First-principles data

crystal & symmetry & theory & result \\
\hline
Zn3STe2 & #119 & Stillinger-Weber (force field) & unit-cell volume 305.8 Å³; number of atoms in the cell 12; volume per atom 25.48 Å³ \\
La2NH3 & #164 & r2SCANh & unit-cell volume (Z = 1) 79.20 Å³ \\
L12 Pt3Sn & #221 & r2SCAN meta-GGA & unit-cell volume 65.44 Å³; number of formula units Z 1 \\
Mn2FeNi & P4mm & PET-OMat-S (machine-learned potential) & unit-cell volume (Z = 1) 44.58 Å³; volume per atom 11.15 Å³ \\
AcMgAgP2 & P3m1 & r2SCAN meta-GGA & unit-cell volume 117.3 Å³; number of formula units Z 1 \\
ZnGeN2 & #187 & PBE+D3(BJ) & unit-cell volume (4 atoms) 51.68 Å³ \\
CaSO4 & #216 & DFT (PBEsol) & unit-cell volume 606.5 Å³; number of formula units Z 4 \\
YPdSi & #59 & r2SCAN meta-GGA & unit-cell volume (24 atoms) 449.8 Å³ \\
GeSnO3 & #38 & r2SCAN meta-GGA & unit-cell volume (10 atoms) 132.9 Å³; volume per atom 13.29 Å³ \\
ZnRhTe & #216 & SevenNet-l3i5 (machine-learned potential) & unit-cell volume 233.2 Å³; number of atoms in the cell 12 \\
FeZr2S4 & #8 & r2SCAN meta-GGA & unit-cell volume 279.0 Å³; number of atoms in the cell 14 \\
Na2SrPaS4 & #119 & r2SCAN+rVV10 & unit-cell volume 389.0 Å³; number of atoms in the cell 16 \\
La3Al2Ge3 & #63 & r2SCAN meta-GGA & unit-cell volume (32 atoms) 769.6 Å³ \\
Zr3Ag4 & I4/mmm & r2SCAN meta-GGA & unit-cell volume (Z = 2) 273.4 Å³ \\
YSc2Ga2N5 & #166 & MACE-MPA-0 (machine-learned potential) & unit-cell volume (hexagonal axes) 340.5 Å³; number of formula units Z 3; volume per atom 11.35 Å³ \\
BeCuGaSe3 & #9 & r2SCAN meta-GGA & unit-cell volume 484.8 Å³; number of atoms in the cell 24 \\
Zr4VCr2N7 & #12 & MACE-MPA-0 (machine-learned potential) & unit-cell volume (Z = 2) 304.4 Å³; volume per atom 10.87 Å³ \\
GaS & #166 & PBE+D3(BJ) & unit-cell volume (hexagonal axes) 257.6 Å³; number of formula units Z 6 \\
BiSbS4 & P-1 & rev-vdW-DF2 & unit-cell volume (12 atoms) 283.4 Å³ \\
SrGa2As2 & #10 & r2SCAN meta-GGA & unit-cell volume 487.6 Å³; number of atoms in the cell 20 \\
PtCo2Si6 & #71 & DFT (PBE) & unit-cell volume (Z = 2) 250.7 Å³ \\
SnGeO4 & #13 & DFT (PBE) & unit-cell volume (12 atoms) 130.2 Å³ \\
Mo4Se3Te5 & #8 & r2SCAN+rVV10 & unit-cell volume 573.0 Å³; number of atoms in the cell 24 \\
Y2PdN2 & #139 & r2SCAN meta-GGA & unit-cell volume (10 atoms) 150.8 Å³; volume per atom 15.08 Å³ \\